* SbOBr (C2/m, #12): r2SCAN+rVV10 O quadrupolar coupling magnitude 4.86 MHz, highest ν_NQR(O) 1.43 MHz, principal component of the electric field gradient at the bromine site 36.8 ×10²¹ V/m², quadrupole asymmetry parameter for bromine 0.12, Br quadrupolar coupling magnitude 274 MHz, highest ν_NQR(Br) 138 MHz